Computed values

* cubic CsGeBr3 in Pm-3m, on the lattice of CsCdBr3: DFT (PBEsol) mean electron effective mass 0.09 electron masses
* ferroelectric SrBi₂Ta₂O₉: r2SCAN meta-GGA mean electron effective mass 0.56 electron masses
* 2H-SnS2 in P-3m1, -1.5% biaxial strain in the (0001) plane: LDA (VWN) mean electron effective mass 0.36 electron masses
* cubic ZrOS: DFT-LDA mean electron effective mass 0.83 electron masses
* Pb2BiNbO6 in Amm2, -3% biaxial strain in the (010) plane, other dimensions held: DFT (PBE) mean electron effective mass 0.59 electron masses
* Ge1 Hf1 N8 Si2 Zn4 in P1, triclinic: DFT (PBE) mean electron effective mass 0.30 electron masses
* N8 Si1 Zr5 in F4̄3m, cubic: DFT (PBEsol) mean electron effective mass 0.25 electron masses
* Br2 Cl1 I1 K4 in I4/mmm, tetragonal: r2SCAN meta-GGA mean electron effective mass 0.35 electron masses
* Ge1 In1 Na1 S4 in P6₃, hexagonal, at 8 GPa: DFT (PBE) mean electron effective mass 0.17 electron masses
* zincblende CdS in F4̄3m, cubic: GLLB-SC mean electron effective mass 0.17 electron masses [experimental value: CdS (P63mc): electron mass 0.21 m_e (average weighted mass)]
* Br1 K1 O3 in R3m, rhombohedral, biaxial ε_∥ = +3.6%, (0001) plane: r2SCAN meta-GGA mean electron effective mass 0.71 electron masses
* rocksalt BaSe, -1.5% axial strain along [110] at fixed cross-section: PBEsol+SOC (remark: doubtful) mean electron effective mass 0.37 electron masses